1T-TaS2 in No. 164 was studied in optB86b-vdW, where its magnetic moment equals 0.00 μB per formula unit. Sc(OH)2Br in No. 12 was studied in r2SCAN+rVV10, where its total spin moment equals 0.00 μB/formula unit. Within DFT-r2SCAN, MnCo2Ga3 in No. 123 (remark: other calculations of this phase find no net moment) is found to have a magnetic moment per formula unit of 2.62 μB. ScNi2 in No. 227 was studied in r2SCAN0, where its magnetic moment equals 0.05 μB per formula unit. Within DFT-r2SCAN, Ta2CS in No. 156 is found to have a magnetic moment per formula unit of 0.00 μB. Within DFT (LDA), CrTa4NbC6 in No. 10 (remark: another spin order may be lower) is found to have a total magnetic moment of 1.56 μB per formula unit. UCoP2 in No. 129 was studied in DFT (LDA), where its total spin moment per formula unit equals 0.39 μB. Within r2SCAN+U, AgMnVO4 in No. 62 is found to have a magnetic moment of 0.00 μB per formula unit.